First-principles data

When Ag_Au in fischesserite AuAg3Se2 (defect formation energy minimized over growth conditions) is calculated with r2SCAN with HSE06 band edges, the formation energy (E_F = E_g/2) is 0.00 eV.

We ran r2SCAN+rVV10 on PbSnInFe3 (Amm2) and found that its theoretical energy band gap is 0.00 eV.

When Sn4Cu3O12 (Im-3) is calculated with r2SCAN meta-GGA, the small-sphere absorption in water over the 400–700 nm range is 10 μm²/μm³ and the small-sphere absorption in water over the 700–1350 nm range is 1.4 μm²/μm³.

When IrNiSe6 (P-1) is calculated with r2SCAN meta-GGA, the electric field gradient V_zz at Ni is -13.2 ×10²¹ V/m², the EFG asymmetry parameter η at the Ni site is 0.11, the abs(C_Q) for Ni is 51.9 MHz and the frequency of the uppermost Ni NQR line is 26.0 MHz.

When C8H20Ga2O2 (P-1) is calculated with HSE06 hybrid DFT, the theoretical energy band gap is 5.89 eV.

When MgTe (F-43m) is calculated with r2SCAN+rVV10, the theoretical energy band gap is 3.07 eV. When it is measured, the band gap is 3.4 eV (zincblende, direct, low temperature).

When RhMg6Sb2 (P-62m) is calculated with r2SCAN meta-GGA, the K_0 is 54 GPa.

When the Ca_Hf–Sc_Hf complex in monoclinic hafnia is calculated with HSE06 hybrid DFT (remark: the host may rearrange around Ca_Hf–Sc_Hf(0); the host may rearrange around Ca_Hf(0)), the binding energy (positive if bound) for neutral defects is 0.84 eV.

When InAuPt6 (P4/mmm) is calculated with r2SCAN meta-GGA, the product of resistivity and electron mean free path along the least favourable axis is 7.62 ×10⁻¹⁶ Ω m².

When MoFe11C4 (P1) is calculated with r2SCAN meta-GGA, the spontaneous magnetization is 1.90 T and the degree of spin polarisation at the Fermi energy is -36 %.

When Cu2V (P6/mmm) is calculated with r2SCAN meta-GGA, the Im ε_inter at ħω = 3 eV is 14 and the Im ε_inter at ħω = 5 eV is 7.4.

When Sr2Au6GaSi (R-3m) is calculated with r2SCAN meta-GGA, the total DOS at the Fermi energy calculated with SOC is 0.31 per eV per atom.

We ran r2SCAN meta-GGA on the (110) facet of BiNaFr2Br6 (Fm-3m) and found that its surface energy σ is 0.16 J/m².

When Rh12CoMn3 (P4/mmm) is calculated with r2SCAN meta-GGA, the E_form is -0.16 eV atom⁻¹.

When BiSnBa2P (P21/m) is calculated with r2SCAN+rVV10 (remark: metallic, and in good metals electrons carry most of the heat), the B/G is 4.27, the longitudinal elastic wave velocity (v_l) is 2.57 km/s, the transverse elastic wave velocity v_t is 1.08 km/s, the v_m is 1.23 km/s, the θ_Debye is 108 K and the theoretical minimum κ_L is 0.23 W/(m K).

We ran DFT (PBEsol) on Pd2YGe2 (P4/nmm) and found that its lowest optical-branch frequency at the BZ center (negative for an imaginary mode) is 53.15 cm-1.